## monoclinic Rb$_{2}$AgVBr$_{6}$ (rubidium silver vanadium bromide) in No. 12
r2SCAN+U+rVV10 results
net magnetic moment per f.u.: 0.00 Bohr magnetons

## monoclinic RbLuHfO$_{4}$ (rubidium lutetium hafnium oxide) in No. 10
r²SCAN results
net magnetic moment per f.u.: 0.00 Bohr magnetons

## pyrite-type MgSe2 in Pa-3
r²SCAN results
net magnetic moment per f.u.: 0.00 Bohr magnetons

## orthorhombic ScZrGe (scandium zirconium germanide) in No. 62
r²SCAN results
net magnetic moment per f.u.: 0.00 Bohr magnetons

## tetragonal TlBO$_{2}$ (thallium metaborate) in No. 76
r²SCAN results
net magnetic moment per f.u.: 0.00 Bohr magnetons

## CaN4 in I41/amd
PBEsol results
net magnetic moment per f.u.: 0.00 Bohr magnetons

## rutile vanadium dioxide
optB86b-vdW+U results
net magnetic moment per f.u.: 1.00 Bohr magnetons

## monoclinic CuLi$_{2}$AsO$_{4}$ in No. 7
r²SCAN results
net magnetic moment per f.u.: 0.00 Bohr magnetons

## Sc3VO4Cl4 in Fmm2
rVV10 results
remark: another spin order may be lower
net magnetic moment per f.u.: 2.00 Bohr magnetons

## rhombohedral Zn$_{2}$In$_{3}$MnS$_{8}$ (zinc indium manganese sulfide) in No. 166
LDA results
remark: another spin order may be lower
net magnetic moment per f.u.: 2.28 Bohr magnetons

## orthorhombic MnB (manganese monoboride) in No. 63
SOGGA results
net magnetic moment per f.u.: 1.76 Bohr magnetons

## tetragonal Na$_{2}$MoF$_{5}$ (sodium molybdenum fluoride) in No. 123
LDA results
remark: not the ground state
net magnetic moment per f.u.: 3.00 Bohr magnetons

## Y4In2Se7 in P21/m
r2SCAN+rVV10 results
net magnetic moment per f.u.: 0.00 Bohr magnetons

## orthorhombic RhC$_{4}$N$_{2}$H$_{4}$Br$_{2}$ in No. 65
HISS results
remark: another spin order may be lower
net magnetic moment per f.u.: 1.00 Bohr magnetons

## tetragonal BaVNiAs$_{2}$ (barium vanadium nickel arsenide) in No. 129
r²SCAN results
net magnetic moment per f.u.: 0.00 Bohr magnetons

## orthorhombic Mn$_{2}$HF$_{3}$ in No. 21
r2SCAN+U results
net magnetic moment per f.u.: 0.00 Bohr magnetons

## orthorhombic PuRuB$_{4}$ (plutonium ruthenium boride) in No. 65
PBEsol results
remark: not the ground state
net magnetic moment per f.u.: 4.50 Bohr magnetons

## rhombohedral TiCoCl$_{6}$ (titanium cobalt chloride) in No. 146
rVV10 results
remark: another spin order may be lower
net magnetic moment per f.u.: 3.00 Bohr magnetons

## BaLa2MgSe5 in Pnma
r2SCAN+rVV10 results
net magnetic moment per f.u.: 0.00 Bohr magnetons

## trigonal Ba$_{3}$Y$_{2}$Th$_{3}$O$_{12}$ (barium yttrium thorium oxide) in No. 164
r²SCAN results
net magnetic moment per f.u.: 0.00 Bohr magnetons

## orthorhombic intermetallic Ra$_{3}$PtSn in No. 62
r²SCAN results
net magnetic moment per f.u.: 0.00 Bohr magnetons

## orthorhombic intermetallic MoCoRh$_{5}$In in No. 47
r²SCAN results
remark: another spin order may be lower
net magnetic moment per f.u.: 2.13 Bohr magnetons

## orthorhombic LiGdO$_{2}$ (lithium gadolinium oxide) in No. 62
PBEsol results
remark: other calculations of this phase find no net moment
net magnetic moment per f.u.: 7.0 Bohr magnetons

## orthorhombic UNb$_{2}$B$_{4}$ (uranium niobium boride) in No. 71
r²SCAN results
net magnetic moment per f.u.: 0.00 Bohr magnetons